Calculated properties

Task: estimate the LAK result for TaNi2 in #191.
Answer: volume of the unit cell (3 atoms) 40.40 Å³

Task: estimate the DFT-LDA result for ordered Ga0.5Al0.5P in #8.
Answer: unit cell volume 317.9 Å³, number of atoms in the cell 16 and volume per atom 19.87 Å³

Task: estimate the hybrid DFT (HSE06) result for LiLuO2 in #156.
Answer: unit cell volume (Z = 1) 50.00 Å³

Q: What does PW91 give for Li2CuAs in Fm-3m?
A: The cell volume is 219.5 Å³ and the number of formula units Z is 4.

Q: What does GFN1-xTB (tight binding) give for hcp Rh in P63/mmc?
A: The unit cell volume (2 atoms) is 28.80 Å³.

Q: What does BEEF-vdW give for Ag3IrAu2 in #123?
A: The conventional cell volume is 106.4 Å³ and the number of formula units Z is 1.

Task: estimate the DFT (PBEsol) result for cubic HfO2.
Answer: volume of the unit cell 126.5 Å³ and number of formula units Z 4

Q: What does r²SCAN+rVV10 give for AcRhBi in F-43m?
A: The cell volume V (Z = 4) is 342.5 Å³ and the volume per atom is 28.54 Å³.

Task: estimate the hybrid DFT (HSE06) result for PbB4O7 in Pmn21.
Answer: volume of the conventional unit cell 205.4 Å³, number of formula units Z 2 and volume per atom 8.560 Å³

Task: estimate the HISS result for NbIrPb in #216.
Answer: volume of the conventional unit cell 242.5 Å³ and number of atoms in the cell 12

Task: estimate the hybrid DFT (HSE06) result for Ti3Mo3C4N2 in #99.
Answer: unit cell volume (Z = 1) 118.3 Å³

Task: estimate the DFT (r2SCAN) result for CaNi3Zn2 in #191.
Answer: volume of the unit cell (6 atoms) 87.24 Å³

Task: estimate the DFT (PBEsol) result for K2Sr2AsP in P-4m2.
Answer: conventional cell volume (6 atoms) 203.6 Å³

Task: estimate the r²SCAN0 result for GaSO3Cl2F in #2.
Answer: unit cell volume (16 atoms) 337.0 Å³

Q: What does DFT (r2SCAN) give for Nb6NiAs2 in P-62m?
A: The cell volume V is 149.4 Å³ and the number of formula units Z is 1.

Task: estimate the MACE-MPA-0 (machine-learned potential) result for SrHfSe3 in #140.
Answer: cell volume 544.3 Å³, number of formula units Z 4 and volume per atom 27.22 Å³